First-principles data

formula & space group & method & computed E$_{onset}$ − E$_{g}$ [eV] & E$_{onset}$ (direct absorption, α = 10/μm) [eV] & absorption coefficient at 589 nm from direct transitions [per μm] & ideal PCE at 0.5 μm absorber thickness (direct transitions only) [%] \\
\hline
Li$_{2}$CoRh$_{2}$O$_{6}$ & C2/m & r²SCAN+U shifted to the HSE06 gap & 0.08 & 1.76 & 3.7 & 26.7 \\
indium(II) sulfide (InS) & Immm & r²SCAN+rVV10 shifted to the HSE06 gap & 0.12 & 3.06 & 0.00 & 14.2 \\
Li$_{2}$PbSiSe$_{2}$S$_{2}$ & C2 & r²SCAN shifted to the HSE06 gap + spin-orbit coupling & 0.20 & 2.52 & 4.2 & 20.4 \\
C10H8Cl3N3OS & P-1 & r²SCAN+rVV10 shifted to the HSE06 gap & 0.00 & 2.27 & 0.00 & 17.2 \\
Tl2LaMnBr8 & P-1 & r²SCAN+U+rVV10 shifted to the HSE06 gap & 0.23 & 1.17 & 9.0 & 21.2 \\
Cm2SiCl2 & P-3m1 & r²SCAN+rVV10 shifted to the HSE06 gap & 0.23 & 0.76 & 18 & 7.8 \\
Na$_{3}$CrV$_{2}$Se$_{6}$ & C2/m & r²SCAN shifted to the HSE06 gap & 0.06 & 1.23 & 8.0 & 31.8 \\
Rb$_{2}$Cd$_{2}$BiAs & P4mm & r²SCAN+rVV10 shifted to the HSE06 gap & 0.07 & 1.92 & 18 & 8.5 \\
LiTl$_{3}$V$_{2}$Cl$_{9}$ & C2/m & r²SCAN+U shifted to the HSE06 gap & 0.05 & 0.69 & 0.00 & 6.3 \\
Cs$_{2}$LiVS$_{4}$ & Fddd & r²SCAN+rVV10 shifted to the HSE06 gap & 0.09 & 2.92 & 0.00 & 9.5 \\
Ru$_{2}$O$_{5}$ & C2/m & r²SCAN shifted to the HSE06 gap & 0.31 & 2.03 & 16 & 18.4 \\